First-principles data

r2SCAN meta-GGA gives Co4Pd5 (space group I4/mmm) a unit cell volume (18 atoms) of 240.3 Å³.